Computed values

At the DFT (r2SCAN) level, the 119Sn Mössbauer spectrum of SnB2S4 [P21/c] shows a Sn isomer shift relative to CaSnO₃ or SnO₂ of 3.88 mm/s, a quadrupole splitting ΔEQ of Sn of -0.82 mm/s, a tin electric field gradient (Vzz) of 9.22 ×10²¹ V/m² and an asymmetry parameter of the electric field gradient at Sn of 0.66.
At the DFT (r2SCAN) level, the 119Sn Mössbauer effect in monoclinic Ag3 As7 Sn1 [#11] shows a Sn isomer shift relative to CaSnO₃ or SnO₂ of 2.03 mm/s, a quadrupole splitting ΔEQ of Sn of 0.92 mm/s, a tin electric field gradient (Vzz) of -10.8 ×10²¹ V/m² and an asymmetry parameter of the electric field gradient at Sn of 0.43.